Computed values

K2PdICl3 [Amm2] | r2SCAN+rVV10 shifted to the HSE06 gap | refractive index at long wavelengths 1.87 | electronic permittivity 3.51 | refractive index at 589 nm 1.97 | birefringence at long wavelengths 0.330 | birefringence at 589 nm 0.429 | onset of direct absorption at 1 per μm 2.75 eV